Simulation summary

## HfAsBi [P4/nmm]
TM results
cell volume (6 atoms): 138.5 Å³
volume per atom: 23.08 Å³

## AlW3 [R-3m]
EAM (force field) results
cell volume (hexagonal axes, Z = 9): 635.8 Å³

## tetragonal Au2CuSb2 [I4/mmm]
DFT-PBE results
cell volume: 223.7 Å³
number of formula units Z: 2

## Pt2GeSi [Pmc21]
PET-OMat-S (machine-learned potential) results
cell volume (8 atoms): 128.7 Å³
volume per atom: 16.09 Å³

## trigonal B4C4Li3Na [P-3m1]
HSE06+D3 results
cell volume: 92.04 Å³
number of formula units Z: 1

## trigonal AlBaO8Sb2 [P-3m1]
DFT (r2SCAN) results
cell volume (12 atoms): 197.9 Å³

## orthorhombic LaPd4Zn [Cmmm]
DFT-PBEsol results
cell volume: 211.4 Å³
number of formula units Z: 2
volume per atom: 17.62 Å³

## rhombohedral Y2Zn17 [R-3m]
DFT-PBEsol results
cell volume (hexagonal axes): 864.7 Å³
number of formula units Z: 3
volume per atom: 15.17 Å³

## rhombohedral Bi2CaHfO6 [R3]
DFT (r2SCAN) results
cell volume (hexagonal axes, Z = 3): 449.5 Å³

## tetragonal NiPt5Zn4 [P4/mmm]
SCAN results
cell volume (10 atoms): 135.9 Å³
volume per atom: 13.59 Å³

## hexagonal N2TaZr [P-6m2]
DFT-PBE results
cell volume (Z = 1): 45.39 Å³

## tetragonal F8HfPb [I-4m2]
r²SCAN+rVV10 results
cell volume (Z = 2): 245.2 Å³
volume per atom: 12.26 Å³

## Mg17RuMo6O36 [P1]
hybrid DFT (HSE06) results
cell volume: 625.8 Å³
number of formula units Z: 1

## monoclinic Cl4LiPt [C2/c]
r²SCAN+rVV10 results
cell volume (Z = 4): 509.5 Å³

## monoclinic GeO7SiY2 [Cm]
SevenNet-l3i5+D3(BJ) (machine-learned potential) results
cell volume: 302.2 Å³
number of formula units Z: 2

## cubic MgMn3O4 [Pm-3m]
r²SCAN+U results
cell volume (Z = 1): 84.88 Å³

## trigonal MoSe3TeW [P3m1]
PBE+D3(BJ) results
cell volume: 124.9 Å³
number of formula units Z: 1
volume per atom: 20.81 Å³

## tetragonal HfRuSi2V [I-4m2]
MACE-MPA-0 (machine-learned potential) results
cell volume (Z = 2): 152.2 Å³
volume per atom: 15.22 Å³

## tetragonal AuNiZn [P4mm]
DFT (r2SCAN) results
cell volume (6 atoms): 81.96 Å³
volume per atom: 13.66 Å³

## hexagonal HgSnSr [P6_3mc]
DFT (r2SCAN) results
cell volume: 175.9 Å³
number of atoms in the cell: 6

## ZrOsB2 [Pnma]
DFT (r2SCAN) results
cell volume: 184.8 Å³
number of formula units Z: 4
volume per atom: 11.55 Å³

## orthorhombic Mg2Si3 [Pnnm]
DFT-PBEsol results
cell volume (Z = 2): 189.0 Å³

## rhombohedral AsIn2P [R3m]
DFT-PBE results
cell volume (hexagonal axes): 336.1 Å³
number of formula units Z: 3
volume per atom: 28.01 Å³

## orthorhombic DyFe4Ni6Tm [Pmmm]
DFT-PBE results
cell volume (12 atoms): 166.4 Å³

## trigonal Cl6CrNa3 [P-31c]
r²SCAN+U results
cell volume: 482.8 Å³
number of formula units Z: 2

## Cr3N [P6322]
HSEsol results
cell volume (Z = 2): 76.01 Å³

## SnPbGe6Se6Te2 [Pm]
DFT-PBEsol results
cell volume (16 atoms): 387.4 Å³
volume per atom: 24.21 Å³

## rhombohedral Mn3V4 [R-3m]
DFT-PBEsol results
cell volume (hexagonal axes, 21 atoms): 244.3 Å³

## tetragonal PdTaTi2 [P4/mmm]
DFT (r2SCAN) results
cell volume (4 atoms): 65.60 Å³
volume per atom: 16.40 Å³

## monoclinic MnPS3 [C2/m]
BLYP results
remark: it relaxed far from the starting structure
cell volume: 832.2 Å³
number of formula units Z: 4

## tetragonal NiSi2 [P4/mmm]
PET-OMat-S (machine-learned potential) results
cell volume (Z = 1): 39.36 Å³

## orthorhombic HgSn2Te5Zn2 [Imm2]
PET-OMAD-S (machine-learned potential) results
cell volume (Z = 2): 534.3 Å³
volume per atom: 26.71 Å³